According to AM05, cadmium aluminate (P2$_{1}$/m) (remark: doubtful: it includes the strain energy of another functional's geometry) has a formation energy of -2.4 eV per atom. Experiment gives CdAl2O4 (phase not stated) a formation enthalpy of -2.8413 eV/atom (298 K).